formula	space group	method	result
LiCu3AgZn4	Imm2	PBEsol	volume of the conventional unit cell 234.5 Å³; number of atoms in the cell 18; volume per atom 13.03 Å³
Th7Sc3Pt7Au3Pb7Sn3	R3m	r2SCAN+rVV10	volume of the conventional unit cell (hexagonal axes, 90 atoms) 2294 Å³; volume per atom 25.49 Å³
CuIn2PSe2	No. 119	PBEsol	unit cell volume 294.3 Å³; number of atoms in the cell 12
Zr2Pt2GaP	I-42d	PBEsol	volume of the unit cell 451.0 Å³; number of atoms in the cell 24
CsKNa2SeTe	P4mm	r2SCAN	conventional cell volume 208.4 Å³; number of atoms in the cell 6
BaSrTiSnO6	No. 216	PBE0	volume of the unit cell 516.4 Å³; number of formula units Z 4; volume per atom 12.91 Å³
Ba4CdSn11O16	No. 6	r2SCANh	cell volume (32 atoms) 624.6 Å³
SmYGe2	No. 31	PBEsol	cell volume 181.2 Å³; number of atoms in the cell 8
Na3LiH4S4	P1	PBEsol	unit cell volume 238.5 Å³; number of formula units Z 1
MgBe2N2	No. 164	HSE06	unit cell volume 37.58 Å³; number of atoms in the cell 5
Ba2Y2O4IBr	No. 99	HSE06	volume of the conventional unit cell 470.6 Å³; number of formula units Z 2; volume per atom 23.53 Å³
Ti2VCN2	No. 139	optB86b-vdW	cell volume V (Z = 2) 111.7 Å³
Co5GaAl4	No. 123	r2SCAN	cell volume 114.4 Å³; number of formula units Z 1
TiW2NiGe8	No. 6	PET-OMat-S (machine-learned potential)	volume of the unit cell (Z = 1) 195.7 Å³
La3Si2	No. 127	PBEsol	unit cell volume 267.7 Å³; number of formula units Z 2; volume per atom 26.77 Å³
Rb4OsO4	No. 12	MACE-MPA-0+D3(BJ) (machine-learned potential)	cell volume (Z = 2) 388.5 Å³; volume per atom 21.58 Å³